DFT results

When CuAuTe4 in P2/c, monoclinic is calculated with r2SCAN+rVV10, the electrons per atom (filled shells, Te 5p) is 4.2 and the band centre from the Fermi level (filled shells, Te 5p) is -3.33 eV.
When CaAu8In3 in R3m, rhombohedral is calculated with r2SCAN meta-GGA, the electrons per atom (filled shells, Au 5d) is 9.7, the band centre from the Fermi level (filled shells, Au 5d) is -4.67 eV, the electrons per atom (filled shells, In 5s) is 1.5, the band centre from the Fermi level (filled shells, In 5s) is -4.94 eV, the electrons per atom (filled shells, In 5p) is 2.2 and the band centre from the Fermi level (filled shells, In 5p) is -3.54 eV.
When Mg4Rh2AlSi in P-6m2 is calculated with r2SCAN meta-GGA, the electrons per atom (filled shells, Rh 4d) is 8.7, the band centre from the Fermi level (filled shells, Rh 4d) is -2.68 eV, the electrons per atom (filled shells, Al 3p) is 2.7, the band centre from the Fermi level (filled shells, Al 3p) is -2.87 eV, the electrons per atom (filled shells, Si 3p) is 3.5 and the band centre from the Fermi level (filled shells, Si 3p) is -3.22 eV.
When ZrTi2NiPd3As4 in Pm, monoclinic is calculated with r2SCAN meta-GGA, the electrons per atom (filled shells, Zr 4d) is 3.1, the band centre from the Fermi level (filled shells, Zr 4d) is -3.06 eV, the electrons per atom (filled shells, Ti 3d) is 2.9, the band centre from the Fermi level (filled shells, Ti 3d) is -2.21 eV, the electrons per atom (filled shells, Ni 3d) is 8.9 and the band centre from the Fermi level (filled shells, Ni 3d) is -2.10 eV.
We ran r2SCAN meta-GGA on ErBiGeO5 in Pbca and found that its electrons per atom (filled shells, Er 5d) is 1.1, its band centre from the valence band top (filled shells, Er 5d) is -2.75 eV, its electrons per atom (filled shells, Bi 6s) is 1.7, its band centre from the valence band top (filled shells, Bi 6s) is -7.73 eV, its electrons per atom (filled shells, Bi 6p) is 1.4 and its band centre from the valence band top (filled shells, Bi 6p) is -3.17 eV.
When Y2Ni3AgGe4 in P-4m2, tetragonal is calculated with r2SCAN meta-GGA, the electrons per atom (filled shells, Y 4d) is 2.2, the band centre from the Fermi level (filled shells, Y 4d) is -2.74 eV, the electrons per atom (filled shells, Ni 3d) is 8.9, the band centre from the Fermi level (filled shells, Ni 3d) is -2.15 eV, the electrons per atom (filled shells, Ag 4d) is 9.7 and the band centre from the Fermi level (filled shells, Ag 4d) is -5.72 eV.
When SrCu2AlS4 in I-42m, tetragonal is calculated with r2SCAN meta-GGA, the electrons per atom (filled shells, Cu 3d) is 9.6, the band centre from the Fermi level (filled shells, Cu 3d) is -2.28 eV, the electrons per atom (filled shells, Al 3p) is 1.6, the electrons per atom (filled shells, S 3p) is 5.0 and the band centre from the Fermi level (filled shells, S 3p) is -3.31 eV.
We ran r2SCAN+rVV10 on Rb5NaBi2 in P63/mmc, hexagonal and found that its electrons per atom (filled shells, Rb 4p) is 6.0, its band centre from the valence band top (filled shells, Rb 4p) is -12.23 eV, its electrons per atom (filled shells, Bi 6s) is 1.8, its band centre from the valence band top (filled shells, Bi 6s) is -9.07 eV, its electrons per atom (filled shells, Bi 6p) is 4.6 and its band centre from the valence band top (filled shells, Bi 6p) is -0.39 eV.
When BaB2Te2S6 in P-1, triclinic is calculated with r2SCAN+rVV10, the electrons per atom (filled shells, Ba 5p) is 6.0, the band centre from the valence band top (filled shells, Ba 5p) is -12.42 eV, the electrons per atom (filled shells, B 2p) is 2.3, the electrons per atom (filled shells, Te 5s) is 1.9, the band centre from the valence band top (filled shells, Te 5s) is -11.28 eV and the electrons per atom (filled shells, Te 5p) is 3.6.
We ran r2SCAN meta-GGA on Ni3Rh2 in R-3m and found that its electrons per atom (filled shells, Ni 3d) is 8.7, its band centre from the Fermi level (filled shells, Ni 3d) is -2.25 eV, its electrons per atom (filled shells, Rh 4d) is 8.3 and its band centre from the Fermi level (filled shells, Rh 4d) is -3.12 eV.
When TaO2(OH) in P1 is calculated with r2SCAN meta-GGA, the electrons per atom (filled shells, Ta 5d) is 2.3, the band centre from the valence band top (filled shells, Ta 5d) is -3.86 eV, the electrons per atom (filled shells, O 2p) is 4.9, the band centre from the valence band top (filled shells, O 2p) is -2.83 eV, the electrons per atom (filled shells, H 1s) is 0.3 and the band centre from the valence band top (filled shells, H 1s) is -6.40 eV.
When Hf3Ni4As4 in I-42m, tetragonal is calculated with r2SCAN meta-GGA, the electrons per atom (filled shells, Hf 5d) is 3.1, the band centre from the valence band top (filled shells, Hf 5d) is -3.06 eV, the electrons per atom (filled shells, Ni 3d) is 8.9, the band centre from the valence band top (filled shells, Ni 3d) is -2.23 eV, the electrons per atom (filled shells, As 4s) is 1.6 and the band centre from the valence band top (filled shells, As 4s) is -11.65 eV.
We ran r2SCAN meta-GGA on Ca3Pt7Ga2 in R-3m and found that its electrons per atom (filled shells, Pt 5d) is 9.1, its band centre from the Fermi level (filled shells, Pt 5d) is -3.37 eV, its electrons per atom (filled shells, Ga 4s) is 1.3, its band centre from the Fermi level (filled shells, Ga 4s) is -7.32 eV, its electrons per atom (filled shells, Ga 4p) is 2.3 and its band centre from the Fermi level (filled shells, Ga 4p) is -4.30 eV.
We ran r2SCAN+rVV10 on C11H9ClCuN9 in P21/m, monoclinic and found that its electrons per atom (filled shells, Cu 3d) is 9.4, its band centre from the valence band top (filled shells, Cu 3d) is -2.66 eV, its electrons per atom (filled shells, C 2p) is 2.4, its band centre from the valence band top (filled shells, C 2p) is -6.43 eV, its electrons per atom (filled shells, N 2p) is 3.1 and its band centre from the valence band top (filled shells, N 2p) is -5.57 eV.
We ran r2SCAN+rVV10 on C5H4N4O in C2/c, monoclinic and found that its electrons per atom (filled shells, N 2p) is 3.2 and its band centre from the valence band top (filled shells, N 2p) is -4.55 eV.
When Ba2ThTiS6 in C2/m is calculated with r2SCAN+rVV10, the electrons per atom (filled shells, Ba 5p) is 6.0, the band centre from the valence band top (filled shells, Ba 5p) is -12.28 eV, the electrons per atom (filled shells, Th 6d) is 2.5, the electrons per atom (filled shells, Th 5f) is 0.7, the band centre from the valence band top (filled shells, Th 5f) is -1.36 eV and the electrons per atom (filled shells, Ti 3d) is 2.5.